Simulation summary

BiYO2Se in No. 63, (100)-plane biaxial strain: +2.4%, cell clamped out of plane | DFT-HSE06 | avg. NN distance rNN: 2.480 Å | minimum first-shell coordination distance d_min of O: 2.265 Å | longest O bond length in the first coordination shell: 2.291 Å
layered hexagonal MoMgN2 | r²SCAN+rVV10 | crystal density: 6.43 g/cm^3 | energy relative to competing phases: -243 meV/atom | cohesive energy Ec: 5.48 eV atom⁻¹
LaRhIrGe2 in P4/nmm, (101) surface, ending in RhGe over IrGe | DFT-r2SCAN | work function Φ: 4.84 eV
CoNb7 in No. 229 | DFT-PBEsol | softest optical mode frequency at q = 0 (negative if unstable): 71.00 cm^-1
Cs2TeCl6(110)/cubic ZnS(110) stack | r²SCAN+rVV10 | ideal work of separation (W_sep): 0.309 J m-2 | shortest interatomic distance across the interface: 2.53 Å | dipole potential step across the interface: -1.11 eV
Zn5TeSe4 in No. 119, Se_Zn, crystallographic site 4e, x/a = 0, y/b = 0, z/c = 0.19 | DFT-HSE06 | transition level ε(2+/1+) measured from the VBM: 0.05 eV | transition level ε(2+/1+) measured down from the CBM: 2.02 eV | transition level ε(1+/0) measured from the VBM: 0.30 eV | donor ionization energy (1+/0): 1.77 eV | transition level ε(0/2−) measured from the VBM: 1.68 eV | transition level ε(0/2−) measured down from the CBM: 0.39 eV
C14H13BrO3 in No. 2 | r²SCAN+rVV10 | distance to the convex hull: 217 meV/atom | cohesive energy Ec: 4.98 eV atom⁻¹ | crystal density: 1.68 g/cm^3
chernovite (yttrium orthoarsenate) | DFT-HSE06 | calculated band gap: 6.14 eV
InBi4Se7 in No. 166 | r²SCAN+rVV10 | bulk elastic modulus: 33 GPa
PbCuDy in No. 186 | DFT-r2SCAN | elastic constant C11: 152 GPa | elastic constant C12: 61.6 GPa | elastic constant C13: 41.7 GPa | elastic constant C33: 123 GPa | elastic constant C44: 62.0 GPa
In2Li2GeS6 in No. 9 | DFT-r2SCAN | calculated band gap: 2.48 eV; vs expt.: band gap = 3.45 eV
Cr5B3(101)/Pt2B(10-10) stack | r²SCAN+rVV10 | ideal work of separation (W_sep): 4.49 J m-2 | shortest interatomic distance across the interface: 1.85 Å | ΔΦ (Cr5B3 relative to Pt2B): -0.95 eV